{"compound": "Co2Cu", "space_group": "I4/mcm", "method": "WC", "remark": "another spin order may be lower", "total spin moment per formula unit [μB]": 3.31}
{"compound": "Ba2Cu2I", "space_group": "P-6m2", "method": "r2SCAN+rVV10", "total spin moment [μB/formula unit]": 0.00}
{"compound": "HgSe5Zn4", "space_group": "C2", "method": "r2SCAN+rVV10", "net magnetic moment [μB per formula unit]": 0.00}
{"compound": "InTiZn2", "space_group": "P4/mmm", "method": "r2SCAN meta-GGA", "net magnetic moment [μB/formula unit]": 0.00}
{"compound": "Co2CuAl4", "space_group": "C2/m", "method": "rev-vdW-DF2", "remark": "another spin order may be lower", "total spin moment [μB per formula unit]": 1.18}
{"compound": "Ba3NaO6V", "space_group": "R-3c", "method": "r2SCAN meta-GGA", "total magnetic moment [μB/formula unit]": 0.00}
{"compound": "BNbO6Te", "space_group": "P-1", "method": "HSE06 hybrid DFT", "total spin moment [μB per formula unit]": 0.00}
{"compound": "Co2CrGa2Ir2Zn", "space_group": "P4mm", "method": "optB88-vdW", "remark": "another spin order may be lower", "magnetic moment per formula unit [μB]": 2.82}
{"compound": "NiFe", "space_group": "P-6m2", "method": "GGA-PBEsol", "total spin moment [μB per formula unit]": 3.08}
{"compound": "Bi4O4Se3", "space_group": "Cm", "method": "HSE06+D3", "net magnetic moment [μB per formula unit]": 0.00}
{"compound": "rutile O2V", "method": "GGA-PBEsol", "magnetic moment [μB per formula unit]": 1.00}
{"compound": "TiV2Pt", "space_group": "Ama2", "method": "r2SCAN meta-GGA", "net moment [μB/formula unit]": 0.00}